crystal & space group & functional & remark & result \\
\hline
La$_{4}$NiPdN$_{4}$ & Cmmm & N12 & - & volume of the conventional unit cell (20 atoms) 339.6 Å³ \\
Ta2WPtGe4 & Pm & PET-OMat-S (machine-learned potential) & - & cell volume V 132.0 Å³; number of atoms in the cell 8 \\
Ce4O4Br3 & I4/mmm & r²SCAN+rVV10 & - & unit cell volume 457.8 Å³; number of formula units Z 2; volume per atom 20.81 Å³ \\
GdCuZn$_{2}$ & Cmcm & DFT (r2SCAN) & - & unit cell volume 279.7 Å³; number of formula units Z 4; volume per atom 17.48 Å³ \\
Cr$_{2}$As & P$\bar{6}$2m & DFT (r2SCAN) & - & volume of the conventional unit cell 137.2 Å³; number of formula units Z 3 \\
Cs2InCrI2Cl4 & I4/mmm & DFT (PBEsol) & - & cell volume (Z = 2) 666.7 Å³ \\
IrCu$_{3}$Al$_{3}$ & R3m & DFT (r2SCAN) & - & unit cell volume (hexagonal axes) 281.8 Å³; number of atoms in the cell 21; volume per atom 13.42 Å³ \\
FeSi$_{3}$P$_{5}$ & P1 & r²SCAN+rVV10 & - & conventional cell volume (Z = 2) 301.7 Å³ \\
TbPdSn & Pnma & DFT (r2SCAN) & - & volume of the conventional unit cell 265.3 Å³; number of atoms in the cell 12 \\
YPtSn & P6$_{3}$mc & DFT (r2SCAN) & - & unit cell volume (6 atoms) 133.2 Å³ \\
Au$_{3}$TeSe$_{3}$Br & R3m & DFT (PBEsol) & doubtful: it relaxed to a cell whose proportions differ from the given one's by over 8% & unit cell volume (hexagonal axes) 623.5 Å³; number of atoms in the cell 24; volume per atom 25.98 Å³ \\
Sr(IO3)2·H2O & C2/c & DFT (r2SCAN) & - & unit cell volume (Z = 4) 667.2 Å³ \\
InAl$_{3}$BiAs$_{3}$ & Pm & DFT (PBEsol) & - & volume of the conventional unit cell 209.2 Å³; number of formula units Z 1; volume per atom 26.14 Å³ \\
FeHfCl$_{6}$ & C2/c & r²SCAN+U+rVV10 & - & volume of the unit cell (32 atoms) 793.3 Å³; volume per atom 24.79 Å³ \\
LaAu$_{5}$ & P6/mmm & hybrid DFT (HSE06) & - & volume of the conventional unit cell (Z = 1) 127.1 Å³ \\
Rh3Te4 & R-3m & r²SCAN+rVV10 & - & conventional cell volume (hexagonal axes) 479.5 Å³; number of atoms in the cell 21; volume per atom 22.83 Å³ \\